Li2BaPu2O7 (I4/mmm)
functional: r²SCAN
hole eff. mass (ab plane): 4.5 m0

RbGeCl2F (P21/m)
functional: r²SCAN+rVV10
hull distance: 71 meV per atom
cohesive energy: 3.57 eV per atom
ρ: 2.83 g/cc